We ran r2SCAN meta-GGA on Na7Al3O8 (P-1) and found that its first-order pressure coefficient of the electronic gap is 63.2 meV/GPa, its calculated band gap volume deformation potential is -4.24 eV, its calculated volume deformation potential of the minimum direct band gap is -4.23 eV and its hydrostatic bulk modulus is 67.0 GPa. When P-3m1 Ag2F(10-10) on P42/mnm SnO2(110), fit 2 is calculated with r2SCAN+rVV10 with HSE06 band edges (remark: this method failed a lab check: a barrier's change between two metals on one substrate), the Φ_Bn is -0.00111 eV and the Φ_Bp is 2.85 eV. We ran r2SCAN meta-GGA on Sr2PuRuO6 (P2_1/c) and found that its magnitude of the Pu spin magnetic moment with spin-orbit coupling is 3.24 μ_B, its magnitude of the Ru spin magnetic moment with spin-orbit coupling is 1.05 μ_B and its total spin magnetic moment with spin-orbit coupling is 1.85 μB per formula unit. When the neutral point defect V_{B} in Sc2Rh6B (Fm-3m) (36-atom supercell, referenced to the pure elements) is calculated with r2SCAN meta-GGA, the energy of formation is 2.28 eV.